## NiSe3O9 in Cc
r2SCAN+U results
bulk modulus: 37 GPa

## Sc6CAs2 in P21/c
DFT-r2SCAN results
bulk modulus: 82 GPa

## Y3RhAl3Sn2 in P-62m
DFT-r2SCAN results
bulk modulus: 86 GPa

## GaAl2B2P5 in Imm2
DFT-PBEsol results
bulk modulus: 110 GPa

## chalcopyrite ZnSnAs2 in I-42d
OFR2 results
bulk modulus: 62 GPa

## CdZnInOF5 in Pc
r2SCAN+rVV10 results
bulk modulus: 60 GPa

## perovskite TbGaO3
DFT-r2SCAN results
bulk modulus: 202 GPa

## CaZn2(O2)(PO4)2 in C2/c
DFT-r2SCAN results
bulk modulus: 52 GPa

## GaBi4Se7 in P-3m1
GFN1-xTB (tight binding) results
bulk modulus: 48 GPa

## Y4As3Se in I4/mmm
DFT-r2SCAN results
bulk modulus: 83 GPa

## Sr6Bi3IBr2 in C2/m
DFT-PBEsol results
bulk modulus: 23 GPa

## NbPt3 in P63/mmc
DFT-PBEsol results
bulk modulus: 282 GPa